PET-OMAD-S (machine-learned potential) gives In6Se7 (space group P21/m) a unit cell volume (26 atoms) of 657.8 Å³.
LDA predicts that Pt2Pb5 (space group R-3m) has a unit cell volume (hexagonal axes) of 540.6 Å³ and a number of formula units Z of 3.
r²SCAN predicts that Ag3F2 (space group P63/mmc) has a unit cell volume (10 atoms) of 145.1 Å³.
r²SCAN predicts that YGaSn2 (space group P4/mmm) has a unit cell volume of 94.96 Å³ and a number of atoms in the cell of 4.
r²SCAN gives LiYCu2P2 (space group P-3m1) a unit cell volume (6 atoms) of 89.82 Å³.
r²SCAN gives tantalum phosphide (TaP) (space group Fm-3m) a unit cell volume of 128.8 Å³ and a number of formula units Z of 4.
PBE predicts that Pb2Sn2SeTe3 (space group Pmmm) has a unit cell volume of 264.7 Å³, a number of formula units Z of 1 and a volume per atom of 33.09 Å³.
optB88-vdW gives HfTe2 (space group P-3m1) a unit cell volume (Z = 1) of 94.77 Å³.
r2SCAN+rVV10 predicts that Hf2N2S (space group Immm) has a unit cell volume of 164.4 Å³ and a number of atoms in the cell of 10.
r2SCAN+rVV10 predicts that ZrMo2 Laves phase has a unit cell volume of 435.4 Å³, a number of formula units Z of 8 and a volume per atom of 18.14 Å³.
r2SCAN+rVV10 predicts that δ-MoN (space group P63mc) has a unit cell volume (16 atoms) of 159.7 Å³.
PBE predicts that ScGaN2 (space group P4/mmm) has a unit cell volume of 43.09 Å³ and a number of formula units Z of 1.
MACE-MPA-0 (machine-learned potential) gives SnHf4O9 (space group C2) a unit cell volume (28 atoms) of 455.0 Å³ and a volume per atom of 16.25 Å³.
PBEsol+D3(BJ) predicts that C4H12I4N2 (space group P-1) has a unit cell volume (Z = 1) of 294.7 Å³.
PET-MAD-S 1.6+D3(BJ) (machine-learned potential) predicts that YCuSTe (space group P21/c) has a unit cell volume (16 atoms) of 339.4 Å³.
r²SCAN predicts that MgCu2Ge (space group I41/amd) has a unit cell volume of 486.4 Å³ and a number of formula units Z of 8.
PET-OMAD-S (machine-learned potential) predicts that ullmannite-type IrSbS has a unit cell volume of 218.7 Å³ and a number of formula units Z of 4.
r²SCAN gives LaMg5Ru2 (space group P42/ncm) a unit cell volume (Z = 4) of 675.5 Å³.
LDA gives AuS2Cl (space group C2221) (remark: doubtful: it relaxed to a cell whose proportions differ from the given one's by over 8%) a unit cell volume (Z = 4) of 348.7 Å³.
PBEsol gives MgZrPd2 (space group P4/mmm) a unit cell volume of 66.78 Å³ and a number of formula units Z of 1.
PET-OMat-S (machine-learned potential) gives Co2OS (space group R3m) (remark: doubtful: it relaxed to a cell whose proportions differ from the given one's by over 8%) a unit cell volume (hexagonal axes, Z = 3) of 152.6 Å³.
PBEsol predicts that HfTi3Se5O3 (space group Pmm2) has a unit cell volume of 224.1 Å³, a number of atoms in the cell of 12 and a volume per atom of 18.68 Å³.
PET-MAD-S 1.6+D3(BJ) (machine-learned potential) predicts that SiH2F2 (space group C2/c) has a unit cell volume of 254.5 Å³ and a number of atoms in the cell of 20.
PBE predicts that ordered Ni2In0.5Ga0.5Sn (space group Pmmm) has a unit cell volume (8 atoms) of 125.4 Å³.
PBE predicts that Al3InO6 (space group Cm) has a unit cell volume of 217.7 Å³, a number of formula units Z of 2 and a volume per atom of 10.89 Å³.
PBEsol gives K2ClBr (space group P4/mmm) a unit cell volume of 131.9 Å³ and a number of atoms in the cell of 4.
PBE predicts that Al3PAsSb (space group Cm) has a unit cell volume (Z = 2) of 297.6 Å³.
r2SCAN+rVV10 gives CsInSeCl2 (space group Pnma) a unit cell volume (Z = 4) of 647.0 Å³.
PET-OMat-S (machine-learned potential) gives TiMo3 (space group Cmmm) a unit cell volume (Z = 2) of 126.9 Å³ and a volume per atom of 15.87 Å³.
MACE-MPA-0+D3(BJ) (machine-learned potential) gives AlIn7Te2Se3S3 (space group P3m1) a unit cell volume of 469.6 Å³, a number of formula units Z of 1 and a volume per atom of 29.35 Å³.
r²SCAN gives PdPt3Sc4O14 (space group C2/m) a unit cell volume of 479.6 Å³ and a number of formula units Z of 2.
SOGGA predicts that VRhTe (space group F-43m) has a unit cell volume of 220.5 Å³ and a number of formula units Z of 4.